Crystal	Space group	Case	Theory	Result
SrBiGaO5 (strontium bismuth gallium oxide)	C2/c, No. 15	-	r2SCAN + spin-orbit coupling	undoped thermopower at 900 K with ∇T along the direction of best electrical conduction -731 μV K⁻¹; zero-doping Seebeck coefficient at 900 K in the second most conductive principal direction -884 μV K⁻¹; Seebeck coeff. (intrinsic, 3rd most conductive direction, 900 K) -776 μV K⁻¹
Rb2Ca2SbP	P4mm	-	r2SCAN+rVV10	nearest-neighbour Ca–P distance 2.91 Å; nearest-neighbour Ca–Sb distance 3.12 Å; nearest-neighbour Rb–Sb distance 3.54 Å; nearest-neighbour Rb–P distance 3.61 Å
K3PuSi2O7	Cmcm	-	r2SCAN	Pu local moment 4.42 μ_B
CuMg6ZnO8	P4/mmm	-	r2SCAN+U	plasma energy ħω_p 1.49 eV; root-mean-square Fermi velocity 4.42 ×10⁵ m/s; electrical resistivity times electron MFP 102 ×10⁻¹⁶ Ω m²; ω_p,min 0.01 eV; largest principal value of ω_p 1.82 eV; electrical resistivity times electron mean free path (ρ·λ) for transport along the best axis 67.7 ×10⁻¹⁶ Ω m²
Al2SiTe	I-42d, No. 122	Te self-interstitial, under the most favorable growth conditions for the defect	r2SCAN+rVV10 with HSE06 band edges	formation energy at the VBM for charge state +2 2.20 eV; formation energy at the VBM for charge state +1 2.85 eV; formation energy at the VBM for charge state 0 3.11 eV; formation energy at the VBM for charge state -1 4.79 eV; formation energy at the VBM for charge state -2 5.99 eV
Ge3O12SiZn4	Cm, No. 8	+1% (010) biaxial strain	r2SCAN	strain energy 0.572 meV/atom; mean in-plane normal stress in the tension-positive convention 1.029 GPa
Hf2ZrPt4Sb4 (hafnium zirconium platinum antimonide)	I-42m, No. 121	vacant Pt site, under the most favorable growth conditions for the defect	r2SCAN with HSE06 band edges	formation energy at the VBM for charge state 0 1.20 eV; formation energy at the VBM for charge state -1 2.51 eV
wollastonite (CaSiO3)	P-1	N on O's site	r2SCAN, against HSE06's band edges	position of the defect's donor level below E_CBM 5.47 eV; defect acceptor level above the valence band edge 2.84 eV; N defect level depth (deepest level) 2.84 eV
Co-Ni-Cu compound CoNi3Cu2	P4mm, No. 99	(110) surface plane, 5.2 Å thin film	r2SCAN+rVV10	total magnetic moment per atom 0.70 Bohr magnetons per atom
Ti-Co-Al compound TiCoAl	I4mm, No. 107	Zr-on-Ti substitution, 1 out of 9	r2SCAN	lattice parameter a 2.834 Å; cell length c 10.18 Å; avg. dopant–NN distance (13 neighbors) 2.808 Å; ΔV_atom/V_atom 1.725 %
Ir4Si5 (iridium silicide)	P21/m, No. 11	-	HSE06 + spin-orbit coupling	Seebeck coeff. (intrinsic, 3rd most conductive direction, 300 K) -6 μV K⁻¹; Seebeck coeff. (intrinsic, 3rd most conductive direction, 600 K) -11 μV K⁻¹; Seebeck coeff. (intrinsic, 3rd most conductive direction, 900 K) -16 μV K⁻¹
Al3In3NP5	P3m1, No. 156	-	N12	ΔE_f -0.21 eV/atom